Computed values

r²SCAN run on Rh₅Zn₄In [P4/mmm, tetragonal] finished: worst-axis ρ0λ = 14.0 ×10⁻¹⁶ Ω m²
HSE run on (010) Cd₂ZnSeTe₂ surface [Cm, monoclinic], 4.4 Å thick finished: surface energy σ = 0.20 J m⁻²
r²SCAN run on RuRh₄Pt₄ [I4/mmm, tetragonal] finished: worst-axis ρ0λ = 5.79 ×10⁻¹⁶ Ω m², spin polarisation of the current = 19 %
r²SCAN run on RhSi₄As₄ [P1, triclinic] finished: Re εr at 633 nm wavelength = 13, optical dielectric constant (imaginary part, 633 nm) = 3.9
GGA-PBEsol run on K₂NaBi [F-43m, cubic] finished: volume = 34.3 Å³ per atom
r2SCAN+rVV10 run on amorphous SiLaZrOx (Si:La:Zr = 50:39:11) (remark: a learned potential made the glass) finished: κ_min (Cahill-Pohl, 300 K) = 0.85 W/m-K, Cahill-Pohl minimum thermal conductivity at high temperature = 0.93 W/m-K, longitudinal sound speed cL = 4.78 km/s, transverse elastic wave velocity = 2.54 km/s
r2SCAN+rVV10 run on Ba₁₂RhPt₅ [C2/m, monoclinic] finished: elastic stiffness C46 = -2.1 GPa
r²SCAN run on Ac₃TaO₇ [Cmcm, orthorhombic] finished: Eg (r2SCAN, no SOC) = 4.02 eV